* InAl3P3Sb [P3m1], on the lattice of InAl3P3As: r²SCAN lowest optical phonon frequency at Γ (imaginary shown as negative) 44.93 cm⁻¹
* MgHfN2 [I41/amd]: GGA-PBEsol lowest optical phonon frequency at Γ (imaginary shown as negative) 132.0 cm⁻¹
* ZB indium phosphide, -2% biaxial strain in the (110) plane: r²SCAN lowest optical phonon frequency at Γ (imaginary shown as negative) 303.3 cm⁻¹
* β-magnesium silver antimonide, +2.25% biaxial strain in the (100) plane: GGA-PBEsol lowest optical phonon frequency at Γ (imaginary shown as negative) 33.13 cm⁻¹
* CrSi2 (chromium disilicide) [Fddd], +3% biaxial strain in the (001) plane, other dimensions held: PET-OMat-S (machine-learned potential) lowest optical phonon frequency at Γ (imaginary shown as negative) 168.5 cm⁻¹
* ScHgGaAl [Pmmm]: r²SCAN lowest optical phonon frequency at Γ (imaginary shown as negative) 83.53 cm⁻¹
* GdNiGa4Ge2 [R-3m]: MACE-MPA-0 (machine-learned potential) lowest optical phonon frequency at Γ (imaginary shown as negative) 46.18 cm⁻¹
* CoNiAg [Imm2], on the lattice of CoNiCu: r²SCAN lowest optical phonon frequency at Γ (imaginary shown as negative) 175.2 cm⁻¹